Calculated properties

Task: estimate the LDA result for Ti2LaKO6 [P4/mmm].
Answer: volume of the conventional unit cell 114.9 Å³, number of atoms in the cell 10 and volume per atom 11.49 Å³

Q: What does PBEsol give for KCsLi2S2 [P4mm]?
A: The unit cell volume is 142.5 Å³ and the number of formula units Z is 1.

Task: estimate the r²SCAN+U result for Sr2CoCrO5 [Ima2].
Answer: cell volume V (Z = 4) 499.0 Å³

Task: estimate the r2SCAN result for BeMgSi2N4 [Pc].
Answer: volume of the unit cell (Z = 2) 151.4 Å³ and volume per atom 9.460 Å³

Q: What does r2SCAN give for Pd6As [P4/mmm]?
A: The unit-cell volume (Z = 1) is 109.3 Å³.

Task: estimate the r2SCAN result for MoVN2 [P-6m2].
Answer: unit-cell volume (Z = 1) 37.22 Å³ and volume per atom 9.305 Å³

Q: What does PET-MAD-S 1.6 (machine-learned potential) give for PbSi5C3Ge3 [P3m1]?
A: The unit cell volume (12 atoms) is 190.1 Å³.

Q: What does PBEsol give for Zr8Cu2GaPd [P422]?
A: The unit cell volume (12 atoms) is 227.8 Å³.

Task: estimate the MACE-MPA-0+D3(BJ) (machine-learned potential) result for PbHfAlNaO6 [R3].
Answer: conventional cell volume (hexagonal axes) 361.5 Å³ and number of atoms in the cell 30

Task: estimate the r2SCAN result for SnSi2CGe2 [P3m1].
Answer: volume of the unit cell (6 atoms) 116.8 Å³

Q: What does HSE06+D3 give for Kr [Im-3m]?
A: The unit-cell volume is 110.8 Å³, the number of atoms in the cell is 2 and the volume per atom is 55.39 Å³.

Task: estimate the PBEsol result for CuRuTaMg [F-43m].
Answer: cell volume 237.3 Å³ and number of formula units Z 4

Task: estimate the r²SCAN+rVV10 result for TiTa2SnSe8 [P2/m].
Answer: unit cell volume 282.7 Å³ and number of atoms in the cell 12

Q: What does optB88-vdW give for NiAs-type PdTe?
A: The cell volume (4 atoms) is 91.97 Å³.

Task: estimate the SevenNet-l3i5 (machine-learned potential) result for CuCaP [P63/mmc].
Answer: cell volume (6 atoms) 111.5 Å³

Task: estimate the PBEsol result for TaCaNO2 [P4mm].
Answer: unit cell volume (5 atoms) 64.89 Å³

Q: What does r²SCAN+rVV10 give for Fe3PdPtNi7 [Pmmm]?
A: The volume of the unit cell (Z = 1) is 139.6 Å³ and the volume per atom is 11.63 Å³.

Task: estimate the LDA result for Sn3GeS2Se6 [P3m1].
Answer: volume of the conventional unit cell 276.8 Å³ and number of atoms in the cell 12

Task: estimate the r²SCAN+D3(BJ) result for Ta2CSeTe [Cm].
Answer: unit cell volume (Z = 2) 182.5 Å³

Task: estimate the r2SCAN result for Ni2NdSi2 [I4/mmm].
Answer: unit cell volume 156.1 Å³ and number of formula units Z 2

Task: estimate the MACE-MPA-0 (machine-learned potential) result for Hg4SSeTe2 [R3m].
Answer: volume of the conventional unit cell (hexagonal axes) 793.8 Å³ and number of atoms in the cell 24

Task: estimate the PBEsol result for Mg6SeTe5 [P3m1] (remark: doubtful).
Answer: unit cell volume 384.5 Å³ and number of atoms in the cell 12

Task: estimate the vdW-DF2 result for Sn3ZrSSe7 [P3m1].
Answer: cell volume 348.6 Å³, number of atoms in the cell 12 and volume per atom 29.05 Å³

Task: estimate the r2SCAN result for Pt4SiH2 [I4/mmm].
Answer: cell volume (Z = 2) 175.1 Å³

Task: estimate the rVV10 result for PtTeSeS3 [P-1].
Answer: volume of the unit cell 281.1 Å³, number of atoms in the cell 12 and volume per atom 23.43 Å³

Q: What does PET-OMat-S+D3(BJ) (machine-learned potential) give for AlGaO3 [R-3]?
A: The volume of the unit cell (hexagonal axes, 30 atoms) is 277.3 Å³.

Task: estimate the PBEsol result for KCN [Pmmn].
Answer: volume of the conventional unit cell (6 atoms) 133.1 Å³ and volume per atom 22.18 Å³

Q: What does PBEsol give for AuNi2La2 [Cmmm]?
A: The cell volume is 205.7 Å³ and the number of formula units Z is 2.

Task: estimate the Tersoff (force field) result for BeO [P42/mnm].
Answer: unit cell volume (Z = 4) 63.48 Å³

Q: What does r²SCAN+D4 give for CdNa2I4 [Cmmm]?
A: The unit-cell volume (Z = 2) is 504.8 Å³.

Task: estimate the r²SCAN+rVV10 result for Cr3Bi2O12 [C2/c].
Answer: cell volume V (68 atoms) 890.8 Å³ and volume per atom 13.10 Å³

Q: What does PBEsol give for Pb4SiGe5 [Cm]?
A: The volume of the conventional unit cell is 577.4 Å³ and the number of formula units Z is 2.